* rhombohedral ordered Cd0.4Hg0.6Te in R3m, -2% biaxial strain in the (0001) plane: DFT (LDA) theoretical E_gap 0.00 eV
* RbTlHg2Br6 in C2/c: r2SCAN+rVV10 E_hull 57 meV/atom, cohesive energy of the solid 2.24 eV/atom, ρ_calc 5.54 g/cm^3, formation energy per atom including spin-orbit coupling -0.864 eV/atom